Computed values

We ran SevenNet-0 (machine-learned potential) on Co3UScGe (space group P6_3mc, No. 186) and found that its unit cell volume is 175.4 Å³, its number of atoms in the cell is 12 and its volume per atom is 14.61 Å³.